Computed values

* Ti$_{2}$Cu (space group I4/mmm, no. 139): r2SCAN meta-GGA mean atoms-in-molecules (AIM) charge on Cu -1.20 e
* Ni$_{2}$InSn (space group Pmm2, no. 25), neutral tin vacancy (site 3 of 3), 24-atom cell: DFT (PBEsol) electronic density of states near the Fermi level (within about 0.4 eV) 0.551 states/eV per atom
* YMgZn$_{2}$ (space group Fm-3m, no. 225): r2SCAN meta-GGA volume-specific absorption cross-section σ$_{abs}$/V of a small sphere in H₂O (400–700 nm) 13 μm²/μm³, volume-specific absorption cross-section σ$_{abs}$/V of a small sphere in H₂O (700–1350 nm) 6.5 μm²/μm³
* CuGe$_{2}$ (space group Fm-3m, no. 225), (210) slab: r2SCAN meta-GGA surface energy per unit area 0.61 J m⁻²
* Sc$_{2}$RhB$_{6}$ (space group Pbam, no. 55): r2SCAN meta-GGA K$_{0}$ 222 GPa
* ZnMnSi2O6 (space group C2/c): r2SCAN+U K$_{0}$ 98 GPa
* Li$_{14}$Mg$_{4}$Cd$_{2}$ZnSi$_{7}$Te$_{28}$ (space group I-4, no. 82), (105) slab: r2SCAN meta-GGA (remark: perhaps lowered by a distortion) surface energy per unit area 0.40 J m⁻²
* SrAgGe$_{2}$O$_{6}$ (space group C2/c, no. 15): r2SCAN meta-GGA electron effective mass m* 11.00 m_0